Computed values

1. rhombohedral Hf2GaZn3 (space group R-3m): PBEsol unit-cell volume (hexagonal axes, Z = 3) 285.5 Å³
2. BeTe (space group R-3m): r2SCAN+D3(BJ) unit cell volume (hexagonal axes, 12 atoms) 281.0 Å³
3. tetragonal MgTiTa (space group P4/nmm): PBEsol volume of the conventional unit cell 113.0 Å³, number of atoms in the cell 6
4. tetragonal MoOCl4 (space group I4): HSE06+D3(BJ) unit cell volume 279.0 Å³, number of formula units Z 2
5. monoclinic MgZr2TaN4 (space group P2/m): r2SCAN cell volume 89.44 Å³, number of formula units Z 1, volume per atom 11.18 Å³
6. monoclinic Cu2AuF8 (space group C2/m): r2SCAN+rVV10 unit cell volume (Z = 2) 286.9 Å³
7. In4Al3P6As (space group R3m): SCAN+rVV10 unit cell volume (hexagonal axes) 985.8 Å³, number of atoms in the cell 42
8. In3GaP4 (space group I-43m): r2SCAN unit cell volume 320.6 Å³, number of formula units Z 2
9. orthorhombic Hg2GeTe4 (space group Fmm2): r2SCAN conventional cell volume 985.6 Å³, number of atoms in the cell 28, volume per atom 35.20 Å³
10. monoclinic Ag2CuPS4 (space group C2): HSE06 cell volume 323.9 Å³, number of formula units Z 2
11. tetragonal GeSiO4 (space group I41md): PET-OMat-S+D3(BJ) (machine-learned potential) unit cell volume 209.5 Å³, number of formula units Z 4
12. orthorhombic InS: LDA unit cell volume 179.5 Å³, number of atoms in the cell 8
13. orthorhombic CrIrTe (space group Cmcm): r2SCAN+D3(BJ) unit cell volume 238.9 Å³, number of atoms in the cell 12
14. cubic Cu3Sn4O12 (space group Im-3): r2SCAN conventional cell volume 436.6 Å³, number of atoms in the cell 38
15. YPd6Sb (space group P4/mmm): r2SCAN unit cell volume 133.3 Å³, number of atoms in the cell 8
16. orthorhombic PdS2 (space group Pbca): HSE06+D3 unit-cell volume (Z = 4) 220.3 Å³
17. wurtzite CdSe (space group P63mc): RPBE+D3 volume of the unit cell (Z = 2) 117.1 Å³, volume per atom 29.27 Å³
18. cubic Pt4Mn3Al (space group Im-3m): r2SCAN (remark: not the ground state) unit-cell volume 238.4 Å³, number of atoms in the cell 16
19. FeTi2Ge2 (space group P4/mbm): r2SCAN (remark: doubtful) conventional cell volume 151.1 Å³, number of atoms in the cell 10
20. tetragonal ZrSiO4 (space group P-4m2): MACE-MPA-0 (machine-learned potential) conventional cell volume (Z = 1) 63.75 Å³
21. rhombohedral WCl6 (space group R-3): PET-OMat-S+D3(BJ) (machine-learned potential) unit-cell volume (hexagonal axes) 543.6 Å³, number of formula units Z 3, volume per atom 25.89 Å³
22. orthorhombic LiInS2: r2SCAN unit cell volume 366.4 Å³, number of atoms in the cell 16
23. monoclinic Ca5CdSe6 (space group C2/m): r2SCAN+rVV10 cell volume (24 atoms) 606.7 Å³, volume per atom 25.28 Å³
24. monoclinic C6N4 (space group P21/c): rev-vdW-DF2 cell volume V (20 atoms) 303.9 Å³
25. monoclinic LiPS3 (space group C2/m): PBE cell volume V (Z = 4) 439.4 Å³
26. monoclinic HfWN2 (space group C2/m): PET-OMAD-S (machine-learned potential) unit cell volume (Z = 6) 259.8 Å³
27. ZrTa5C2 (space group P-6m2): r2SCAN unit cell volume (8 atoms) 124.9 Å³
28. orthorhombic LaInO3 (space group Pnma): MS2 volume of the unit cell (Z = 4) 279.8 Å³
29. orthorhombic K3CrH7 (space group Fmm2): r2SCAN conventional cell volume (Z = 4) 603.2 Å³, volume per atom 13.71 Å³
30. AgCu4 (space group I4/m): r2SCAN unit-cell volume (Z = 2) 126.5 Å³
31. monoclinic Ti3CN2 (space group C2/m): PET-OMat-S (machine-learned potential) unit cell volume (Z = 4) 235.1 Å³
32. trigonal CsGeTlCl6 (space group P312): PBEsol cell volume 309.9 Å³, number of formula units Z 1